First-principles data

* monoclinic Ga2AlPAs2 (space group Pm): DFT-PBEsol unit cell volume (Z = 2) 262.7 Å³
* tetragonal LiLaAg4Ge4 (space group P4mm): MACE-MPA-0 (machine-learned potential) volume of the conventional unit cell 213.9 Å³, number of formula units Z 1
* triclinic Ge15TcTe8Se8 (space group P1): DFT-r2SCAN volume of the conventional unit cell (Z = 1) 820.5 Å³
* monoclinic Cu2TiTe3 (space group P21/m): r²SCAN+D3(BJ) volume of the unit cell (12 atoms) 287.8 Å³, volume per atom 23.99 Å³